[r2SCAN+rVV10] tetragonal YBiTe [No. 139]: reflectivity for light of wavelength 450 nm = 39 %, reflectivity for light of wavelength 550 nm = 40 %, reflectivity for light of wavelength 633 nm = 31 %, reflectivity for light of wavelength 650 nm = 31 %
[a dielectric-dependent hybrid + spin-orbit coupling] PbHfO₃/LaScO₃ heterojunction, strained to BaHf₀.₇₅Ti₀.₂₅O₃ (001): VBM of PbHfO₃ relative to LaScO₃ = 0.739 eV, calculated bandgap of PbHfO₃ = 3.322 eV, calculated bandgap of LaScO₃ = 6.042 eV